At the PET-MAD-S 1.6 (machine-learned potential) level, ordered W0.5Mo0.5Se3 (Amm2) (remark: doubtful: it relaxed to a cell whose proportions differ from the given one's by over 8%) shows a volume of the unit cell of 469.5 Å³, a number of atoms in the cell of 16 and a volume per atom of 29.34 Å³.
According to r2SCAN, TiLu2O5 (Pnma) has a unit-cell volume (32 atoms) of 392.6 Å³.
At the r2SCAN level, RuSrO5 (P21/c) shows a conventional cell volume (Z = 8) of 851.2 Å³ and a volume per atom of 15.20 Å³.
At the PET-OMAD-S (machine-learned potential) level, Sr4O3F2 (C2/m) shows a conventional cell volume of 334.1 Å³ and a number of formula units Z of 2.